DFT results

| crystal | symmetry | functional | remark | mean lattice thermal conductivity at 300 K with a single isotope of each element [W/(m K)] |
|---|---|---|---|---|
| BeCdHgTe3 | P3m1 | GGA-PBEsol | doubtful | 1.884 |